First-principles data

## Ba2Fe7O18 (P-1)
HSE results
sizes of the largest moments within atomic spheres (Fe): 3.23 μB
sizes of the largest moments within atomic spheres (O): 0.16 μB

## Mg3Au2Ag (P4/mmm)
SevenNet-l3i5 (machine-learned potential) results
elastic constant C44: 22.05 GPa
Poisson's ratio (Hill average): 0.435
longitudinal speed of sound in a polycrystal: 3.216 km/s
transverse speed of sound in a polycrystal: 1.092 km/s
elastic Debye temperature: 140.5 K

## Sr4Zr3O10 (I4/mmm), +2% [110] uniaxial strain
DD-r2SCANH results
theoretical smallest direct gap: 5.934 eV

## amorphous Hf39La26Al24Ta11 oxide
r2SCAN+rVV10 results
remark: a learned potential made the glass
mean Born charge (Al): 2.89 e
mean Born charge (Hf): 4.82 e
mean Born charge (La): 4.22 e
mean Born charge (O): -2.38 e
mean Born charge (Ta): 5.81 e

## NaY3Se4 (Cmmm)
r²SCAN results
volume: 24.2 Å³/atom

## HfNbSn (I4/mmm)
r²SCAN results
quadrupole coupling size (Nb): 39.3 MHz
highest NQR line (Nb): 6.45 MHz
field gradient Vzz (Sn): -3.13 ×10²¹ V/m²
field gradient's asymmetry (Sn): 0.00

## La2Ir3AuAs4 (P-4m2)
r²SCAN results
states at the Fermi level per eV per atom of its element (La 5d): 0.39
states at the Fermi level per eV per atom of its element (La 4f): 0.11
states at the Fermi level per eV per atom of its element (Ir 5d): 0.65
states at the Fermi level per eV per atom of its element (Au 5d): 0.16
states at the Fermi level per eV per atom of its element (As 4s): 0.054
states at the Fermi level per eV per atom of its element (As 4p): 0.27

## amorphous Sn44In39Ga17 oxide
r2SCAN+rVV10 results
remark: a learned potential made the glass
density: 6.444 g/cm³
Young's modulus: 119.187 GPa
mean coordination of the cations: 5.546
mean bond length: 2.078 Å
formation energy: -1.809 eV/atom

## Ag2HgGeTe2Se2 (C2), n-type carriers
HSE06+SOC results
Seebeck coefficient at 900 K (doping 1e+18 per cm³): -252 μV/K
Seebeck coefficient at 900 K (doping 1e+19 per cm³): -205 μV/K
Seebeck coefficient at 900 K (doping 1e+20 per cm³): -134 μV/K

## Sr6Al7O16F (I-42d), N on O's site, site 16e at 0.04 0.2 0.73
r2SCAN with HSE06 band edges results
unpaired electrons (charge +1): 2
unpaired electrons (charge 0): 1
unpaired electrons (charge -1): 0.00

## Bi3O2Se3 (I4/mmm), C interstitial defect
a hydrogen-like model (on r2SCAN+rVV10's band mass) results
remark: a hydrogen-like estimate
defect's donor level, below the conduction-band bottom: 0.00 eV

## NaSrFeF6 (P212121)
r2SCAN+U results
theoretical least direct gap: 4.85 eV

## BiCd2ZrO6 (R3)
r²SCAN results
net moment: 0.09 μB/atom

## amorphous Zr15Si10.1Y9.8O65
r2SCAN+rVV10 results
remark: a learned potential made the glass; this method failed its lab check; its conductivities tend to be low
Allen-Feldman thermal conductivity at 300 K: 0.851 W/(m K)
thermal diffusivity at 300 K: 0.375 mm²/s

## Ba2Pt12Ga7 (P-6)
r²SCAN results
resistivity times mean free path along worst axis: 29.5 ×10⁻¹⁶ Ω m²

## Hf3Zr3PdSb2 (P-62m), (0001) biaxial strain, ε = +3%
r²SCAN results
density of states within about 0.2 eV of the Fermi level: 0.492 states/eV per atom
energy relative to the unstrained cell: 27.07 meV/atom
mean in-plane stress, positive in tension: 6.575 GPa

## CsNaHgTe2 (I-4m2)
HSE results
theoretical least direct gap: 1.12 eV
theoretical band gap with spin-orbit coupling: 0.92 eV
theoretical least direct gap with spin-orbit coupling: 0.92 eV

## Ti4Fe2In5 (P2/m)
r²SCAN results
plasma frequency: 2.42 eV
rms Fermi velocity: 2.82 ×10⁵ m/s
resistivity times mean free path: 25.6 ×10⁻¹⁶ Ω m²
lowest plasma frequency: 1.36 eV
highest plasma frequency: 3.53 eV
resistivity times mean free path along best axis: 12.7 ×10⁻¹⁶ Ω m²

## Tm2Au2In (P4/mbm)
r²SCAN results
remark: metallic, and in good metals electrons carry most of the heat
bulk over shear modulus: 2.42
longitudinal sound speed: 3.44 km/s
transverse sound speed: 1.78 km/s
mean sound speed: 1.99 km/s
Debye temperature: 210 K
minimum lattice thermal conductivity: 0.49 W/(m K)

## Cs2CaCdI6 (P-3m1)
r2SCAN+rVV10 results
energy above hull: 7 meV/atom
cohesive energy: 2.88 eV/atom
density: 4.57 g/cm³
formation energy with spin-orbit coupling: -1.487 eV/atom

## TaPtCuZn (F-43m)
r²SCAN results
plasma frequency: 2.03 eV
rms Fermi velocity: 2.83 ×10⁵ m/s
resistivity times mean free path: 37.0 ×10⁻¹⁶ Ω m²

## SnSeS (C2/m)
r2SCAN and r2SCAN+rVV10 results
highest polar longitudinal frequency: 324 cm-1

## CaTa4O11 (P6322), holes
HSE06+SOC results
highest power factor over relaxation time (300 K): 6.4 ×10¹⁰ W/(m K² s)
highest power factor over relaxation time (600 K): 15 ×10¹⁰ W/(m K² s)
highest power factor over relaxation time (900 K): 19 ×10¹⁰ W/(m K² s)

## Ca2LaRu (Cmcm)
r2SCAN+rVV10 results
states at the Fermi level: 0.68 per eV per atom

## CsYMnSe3 (Cmcm)
r2SCAN+rVV10 results
theoretical least direct gap: 2.15 eV

## Ni2RhPt (P4/mmm)
r²SCAN results
volume: 12.8 Å³/atom

## Zr2SnO2 (I4/mmm)
r²SCAN results
shear modulus: 45 GPa
Young's modulus: 122 GPa

## BaAs2 (Pc)
r2SCAN+rVV10 shifted to the HSE06 gap results
theoretical onset above band gap: 0.12 eV
onset of direct absorption at 10 per μm: 1.50 eV
direct absorption at 589 nm: 23 per μm
efficiency of an ideal solar cell 0.5 μm thick by direct absorption: 24.7 %

## Y6GaSb2 (P31m), neutral antisite Ga on the Sb sublattice, 27-atom cell, μi = μi(pure element)
GGA-PBEsol results
defect formation energy: 1.39 eV

## TlTbTe2 (R-3m), n-type carriers
r2SCAN+SOC results
remark: The undoped crystal's own electrons and holes change the coefficient by 10 μV/K or more up to 10¹⁸ per cm³ at 600 K and up to 10¹⁹ at 900 K, and the second set's often at heavier doping and lower temperature too. Those values hang on the gap, and on giving electrons and holes the same relaxation time. r2SCAN usually makes a gap too narrow. In the DFT code and without spin-orbit coupling, HSE06 gives these bands a gap of 0.94 eV
Seebeck coefficient at 300 K (doping 1e+18 per cm³): -619 μV/K
Seebeck coefficient at 300 K (doping 1e+19 per cm³): -421 μV/K
Seebeck coefficient at 300 K (doping 1e+20 per cm³): -226 μV/K
Seebeck coefficient at 300 K (doping 1e+21 per cm³): -60 μV/K

## Nb4Zn5 (I4/mmm)
r²SCAN results
absorption of a small sphere in water (400 to 700 nm): 12 μm²/μm³
absorption of a small sphere in water (700 to 1350 nm): 5.2 μm²/μm³

## TiPd2Sb (P4/mmm)
HISS results
remark: without LO-TO splitting
top optical phonon: 250 cm-1